| Crystal | Space group | Method | Volume of the conventional unit cell (20 atoms) [Å³] |
|---|---|---|---|
| Ge1 Si1 Sr1 Zn2 | Fmm2, #42 | PET-OMAD-S (machine-learned potential) | 381.9 |